rhombohedral In$_{5}$N$_{2}$P$_{2}$Sb in R3m; HSE06 (remark: doubtful: it includes the strain energy of another functional's geometry); formation energy: 0.10 eV per atom
tetragonal WTiSi in I4mm; r2SCAN; formation energy: -0.33 eV per atom
rhombohedral Pt$_{6}$Y$_{2}$Si in R$\bar{3}$m; r2SCAN; formation energy: -1.18 eV per atom
ilmenite-type CdGeO$_{3}$; HSE06+D3; formation energy: -1.55 eV per atom
monoclinic C$_{4}$H$_{7}$NO$_{6}$ in P2$_{1}$/c; r2SCAN+rVV10; formation energy: -0.84 eV per atom
monoclinic CaSF in C2/m; HSE06; formation energy: -2.75 eV per atom
orthorhombic GaPd$_{8}$Ge$_{2}$ in Immm; r2SCAN; formation energy: -0.47 eV per atom
Sc5Mg2Cu2In in P4/mbm; r2SCAN; formation energy: -0.19 eV per atom